DFT results

According to MS0, ZrTiSi4 in #51 has a theoretical band gap of 0.00 eV. At the hybrid DFT (HSE06) level, RbCdFe2Br8 in #12 shows a theoretical band gap of 0.67 eV. According to hybrid DFT (HSE06), YbH4N2 in I41/amd (remark: 4f levels left out) has a theoretical band gap of 3.92 eV. According to an optimally tuned hybrid with spin-orbit coupling, CuScSe2 in #12 has a theoretical band gap of 1.71 eV. At the hybrid DFT (HSE06) level, Rb4MnBr6 in #167 shows a theoretical band gap of 4.71 eV. According to DFT (r2SCAN), the CaAuBiSe3 (010) surface in #11 (8.1 Å thick film) has a theoretical band gap of 1.40 eV. In experiments on Ge0.8Si0.2 (alloy, Fd-3m), the band gap is 0.86 eV (single crystal). At the HISS level, Ge4Si in #141 shows a theoretical band gap of 1.19 eV. At the hybrid DFT (HSE06) level, Tl2HfI2Cl4 in C2/m shows a theoretical band gap of 3.74 eV. At the hybrid DFT (HSE06) level, C14H16O5 in #2 shows a theoretical band gap of 4.44 eV. According to DFT (LDA), In2Al2As3P in Pmm2 has a theoretical band gap of 0.71 eV. According to DFT (LDA), VMn2Si in P4/mmm has a theoretical band gap of 0.00 eV. At the DFT (r2SCAN) level, Sr7Ca in #187 shows a theoretical band gap of 0.00 eV.